According to r2SCAN+rVV10, C₁₀H₈Cl₂HgN₂S₂ (C2/c) has an elastic constant (C46) of 0.7 GPa.
At the r2SCAN level, Y₃Rh₂AuZn₃ (P6̄2m) shows an elastic constant (C11) of 145 GPa, an elastic constant (C12) of 76.9 GPa, an elastic constant (C13) of 83.0 GPa, an elastic constant (C33) of 136 GPa and an elastic constant (C44) of 43.3 GPa.